Computed values

NbVB8 (C2/m); PET-MAD-S 1.6 (machine-learned potential); E_form -0.21 eV per atom
FeCo2InN (P4/mmm); r2SCAN; E_form 0.01 eV per atom
GeV2O6 (P-1); r2SCAN+U; E_form -2.22 eV per atom
SrGeP2 (I-42d); SevenNet-0 (machine-learned potential); E_form -0.58 eV per atom